Simulation summary

[PET-OMat-S (machine-learned potential)] WRu3SiGe [I4/mmm]: volume of the unit cell (Z = 4) = 331.5 Å³, volume per atom = 13.81 Å³
[r²SCAN] Zr2NiN [Cmcm]: volume of the unit cell = 231.5 Å³, number of formula units Z = 4
[GGA-PBEsol] Ti2ZnGe3 [Amm2]: volume of the unit cell = 184.0 Å³, number of formula units Z = 2
[GFN1-xTB (tight binding)] W3MoSe8 [P-6m2] (remark: doubtful: it relaxed to a cell whose proportions differ from the given one's by over 8%): volume of the unit cell = 228.5 Å³, number of formula units Z = 1
[HSE] MgBeZn2O4 [I-42m]: volume of the unit cell = 166.9 Å³, number of formula units Z = 2
[MACE-MPA-0 (machine-learned potential)] Mo2S3Te [Ima2]: volume of the unit cell = 487.5 Å³, number of formula units Z = 4
[vdW-DF-cx] LiNaAl2S4 [I-4] (remark: doubtful: it relaxed to a cell whose proportions differ from the given one's by over 8%): volume of the unit cell (16 atoms) = 341.6 Å³
[HSE] CaFeTi(PO4)3 [R3c]: volume of the unit cell (hexagonal axes) = 1379 Å³, number of formula units Z = 6
[r²SCAN] BaMgAl [P4/nmm]: volume of the unit cell = 195.5 Å³, number of atoms in the cell = 6
[PET-OMAD-S (machine-learned potential)] BaPdRuSi2 [I-4m2]: volume of the unit cell = 199.8 Å³, number of formula units Z = 2
[HSE] K3TeO4F [P-43m]: volume of the unit cell = 185.9 Å³, number of formula units Z = 1
[TM] Pt2CuZn [Pmmm]: volume of the unit cell = 54.40 Å³, number of atoms in the cell = 4
[r²SCAN] Li4ThGe2 [P42/mnm]: volume of the unit cell = 259.6 Å³, number of formula units Z = 2
[GFN1-xTB (tight binding)] Ga8P3NAs4 [R3m]: volume of the unit cell (hexagonal axes) = 1054 Å³, number of atoms in the cell = 48
[MACE-MPA-0 (machine-learned potential)] W10AgAu [C2/m]: volume of the unit cell = 386.6 Å³, number of atoms in the cell = 24
[PBE0] Sc3AlO6 [R-3]: volume of the unit cell (hexagonal axes) = 656.4 Å³, number of formula units Z = 6, volume per atom = 10.94 Å³
[GGA-PBEsol] SnSi2Se6 [C2/c]: volume of the unit cell (36 atoms) = 965.0 Å³, volume per atom = 26.81 Å³
[GGA-PBEsol] Cr3NiSb4 [P-3m1]: volume of the unit cell (8 atoms) = 149.7 Å³, volume per atom = 18.72 Å³
[r²SCAN] PrCoSi [P4/nmm]: volume of the unit cell = 116.7 Å³, number of atoms in the cell = 6
[r²SCAN] KPbP [Imma]: volume of the unit cell (Z = 4) = 334.8 Å³
[r²SCAN+rVV10] Rb5K2Ag8V5O20 [C2]: volume of the unit cell = 1285 Å³, number of atoms in the cell = 80, volume per atom = 16.06 Å³
[r²SCAN] Zr3N [P6322]: volume of the unit cell (Z = 2) = 146.5 Å³
[BEEF-vdW] Sn2CdTe3 [C2/c]: volume of the unit cell (Z = 4) = 781.8 Å³
[vdW-DF3-opt1] Cs3RbCu2AsP [Pm]: volume of the unit cell = 249.3 Å³, number of formula units Z = 1
[DFT-LDA] Rh2In3 [P-3m1]: volume of the unit cell = 92.12 Å³, number of formula units Z = 1, volume per atom = 18.42 Å³
[PET-OMat-S (machine-learned potential)] Y3ScGeBiS2 [Pm]: volume of the unit cell (Z = 1) = 192.6 Å³
[r²SCAN] La2InSn9 [P4/mmm]: volume of the unit cell = 330.5 Å³, number of atoms in the cell = 12, volume per atom = 27.54 Å³
[PET-OMAD-S (machine-learned potential)] RhZnSn [F-43m]: volume of the unit cell = 221.0 Å³, number of formula units Z = 4
[PBE+U] ZrVF6 [Fm-3m]: volume of the unit cell (32 atoms) = 565.0 Å³
[r²SCAN] niobium monophosphide [Cmcm]: volume of the unit cell (8 atoms) = 123.6 Å³
[r²SCAN+U] PbMnCl6 [R-3]: volume of the unit cell (hexagonal axes) = 612.0 Å³, number of formula units Z = 3
[r²SCAN+D4] Zn2(TeO3)Cl2 [Pccn]: volume of the unit cell = 1222 Å³, number of formula units Z = 8